## orthorhombic CoNi3 in Imm2
DFT-r2SCAN results
shear modulus G: 87.7 GPa
E-modulus: 232 GPa
Poisson's ratio: 0.33
density ρ: 9.23 g/cm^3
bulk modulus (K): 222 GPa
universal anisotropy index A^U: 0.42

## monoclinic ZrIr3Ge2Si2 in Pm
DFT-r2SCAN results
DOS near EF (about ±0.2 eV): 0.412 states/eV per atom

## TiO2 in Pmn21, on the lattice of HfO2
DFT-HSE06 results
calculated band gap: 3.29 eV
experiment: unstrained TiO2 (phase not stated): band gap = 3.2 eV (bulk)

## tetragonal ZnInAlS4 in I-4
r²SCAN shifted to the HSE06 gap results
direct-transition absorption onset at α = 1 × 10⁴ cm⁻¹: 3.33 eV
calculated absorption onset relative to the band gap: 0.04 eV
direct-transition absorption onset at α = 10 × 10⁴ cm⁻¹: 4.10 eV
direct absorption coefficient at 589 nm: 0.00 per μm
limiting efficiency of a 0.5-micrometre-thick solar cell based on the direct absorption spectrum: 2.0 %

## rhombohedral Y2RuZn16 in R3m
DFT-r2SCAN results
bulk modulus B0: 99 GPa

## monoclinic Ni8Pt3Ga in Cm
DFT-r2SCAN results
density of states at the Fermi energy: 0.82 per eV per atom

## Rb6O(PO4)Cl in F-43m
DFT-r2SCAN results
effective mass of electrons: 0.48 m0

## tetragonal IrAu3 in I4/mmm
DFT-r2SCAN results
ρ0λ within the basal plane: 10.93 10⁻¹⁶ Ω m²
ρ0λ along c: 14.04 10⁻¹⁶ Ω m²

## La2AgAl6Si4 in R-3m
DFT-r2SCAN results
CIELAB lightness L*: 75
redness (a*): 0.00
b* value: -1
CIELAB chroma C*: 1

## orthorhombic La3Ag4Zn4 in Immm
DFT-r2SCAN results
total magnetic moment per atom: 0.04 μ_B/atom

## tetragonal PtPdNi2Si2 in P4mm, neutral Si-on-Pt antisite (SiPt), 24-atom cell, from the pure elements
LAK results
remark: doubtful: it includes the strain energy of another functional's geometry
formation energy E_f: 3.13 eV

## cubic Hf2Co6B in Fm-3m, +1.5% biaxial strain in the (001) plane, other dimensions held
DFT-PBEsol results
calculated band gap: 0.00 eV

## orthorhombic YCo2AsN in Cmcm
DFT-r2SCAN results
shear modulus G: 82.2 GPa
E-modulus: 210 GPa
Poisson's ratio: 0.28
density ρ: 7.38 g/cm^3
bulk modulus (K): 159 GPa
universal anisotropy index A^U: 0.22

## rhombohedral CeAgTeS in R-3m
r²SCAN+rVV10 results
Js: 0.11 T

## monoclinic NiBiF5 in C2/c, S at the F position (SF) (site 1 of 3), 1 in 20
PBEsol+DMFT results
remark: not the ground state
largest screened d-shell local moment in the paramagnetic phase: 1.928 μB
largest instantaneous d-electron local moment: 1.946 μB

## tetragonal Rb2EuCl4 in I4/mmm
r²SCAN+rVV10 results
3p orbital population per Cl atom (occupied states): 5.6
occupied Cl 3p band center relative to the valence band maximum: -5.35 eV